[optB86b-vdW] Ag₂HgI₂ [R3̄m]: formation energy per atom = -0.06 eV/atom
[MACE-MPA-0 (machine-learned potential)] RhAsTe [P21/c]: formation energy per atom = -0.51 eV/atom
[r²SCAN+rVV10] ZrSn₃F₁₀ [Cmcm]: formation energy per atom = -2.97 eV/atom
[vdW-DF-C09] TiNi6Al [Pmm2]: formation energy per atom = -0.44 eV/atom
[HSE06+D3] UO [Fm-3m]: formation energy per atom = -2.52 eV/atom
[r²SCAN+rVV10] Mg4MnSe5 [I-4]: formation energy per atom = -1.33 eV/atom
[r2SCAN] ZnMnScS4 [Imma]: formation energy per atom = -1.35 eV/atom
[PET-OMat-S (machine-learned potential)] Sr2BiI [R-3m]: formation energy per atom = -1.27 eV/atom
[r2SCAN] Ti₂SSeTe₂ [P3m1] (remark: doubtful: it includes the strain energy of another functional's geometry): formation energy per atom = -0.95 eV/atom
[r²SCAN+rVV10] Sr2CuO2I2 [I4/mmm]: formation energy per atom = -2.01 eV/atom
[r2SCAN] LuCuSn [P6₃/mmc]: formation energy per atom = -0.53 eV/atom
[r2SCAN] SrCu2As2 [I4/mmm]: formation energy per atom = -0.60 eV/atom
[r2SCAN] Ba₆InGa₂ [Immm]: formation energy per atom = -0.34 eV/atom
[HSE06] CsKPdSi₂ [P6̄m2]: formation energy per atom = -0.07 eV/atom
[r2SCAN] CaScRuO6 [P-31c]: formation energy per atom = -2.15 eV/atom
[r2SCAN] Tm2NiSn6 [Cmmm]: formation energy per atom = -0.45 eV/atom
[r2SCAN] Mo₃Pt₂NiSi₃ [P3m1]: formation energy per atom = 0.04 eV/atom
[PBE] Ir2S3 [Pbcn]: formation energy per atom = -0.37 eV/atom [expt.: formation enthalpy = -234 kJ/mol]
[r²SCAN+U] Fe₁.₂₅In₀.₇₅O₃ [R3̄c], random-alloy phase: formation energy per atom = -1.74 eV/atom
[r2SCAN] Ba2YbTaO6 [Fm-3m]: formation energy per atom = -3.38 eV/atom
[PBEsol] Ni2CuSn [I-4m2]: formation energy per atom = -0.12 eV/atom
[r²SCAN+rVV10] FrAlTe₂ [C2/c]: formation energy per atom = -0.97 eV/atom
[r2SCAN] TiTaCrCo [F4̄3m]: formation energy per atom = -0.09 eV/atom
[PET-OMat-S (machine-learned potential)] GdTlSe2 [R-3m]: formation energy per atom = -1.41 eV/atom